Computed values

| Formula | Space group | Case | Method | Computed bandgap energy [eV] | experimental value |
|---|---|---|---|---|---|
| CaP3 | C2/m | - | DFT-HSE06 | 0.7 | - |
| Sn2Ag2Y | I4/mmm | - | DFT-r2SCAN | 0.0 | - |
| Rb2AgInF6 | Fm-3m | - | DFT-HSE06 | 3.7 | - |
| AlCuBe2Te4 | I-42m | - | vdW-DF2 | 1.6 | - |
| Ir3Ni3Nb2 | Pmmm | - | DFT-r2SCAN | 0.0 | - |
| Ca0.5Sr3.5IrO6 | R-3c | random alloy | DFT-HSE06 | 1.4 | - |
| Ir2CaP2 | P3221 | - | DFT-r2SCAN | 0.5 | - |
| Hg2Tl2RbCsS4 | P2 | -0.5% biaxial strain in the (001) plane | DFT (LDA) | 1.4 | - |
| BaCa2MgSi2O8 | P-3 | - | DFT-HSE06 | 6.9 | - |
| alpha-S | - | - | DFT-HSE06 | 3.0 | band gap 2.6 eV (300 K) |
| C9H10As2 | P21 | - | HSE06+D3 | 4.0 | - |
| La2MoO5 | I4/m | - | DFT-HSE06 | 1.6 | - |
| Pb3O4 | P42/mbc | - | DD-RSH-CAM with spin-orbit coupling | 2.7 | band gap 2.1 eV (diffuse reflectance spectroscopy) |
| C11H11F3N2O3S | P-1 | - | DFT-HSE06 | 4.8 | - |
| Ti2PdSe4 | C2/m | - | DFT-r2SCAN | 0.0 | - |
| Mn4CsO8 | C2/m | - | DFT-HSE06 | 1.8 | - |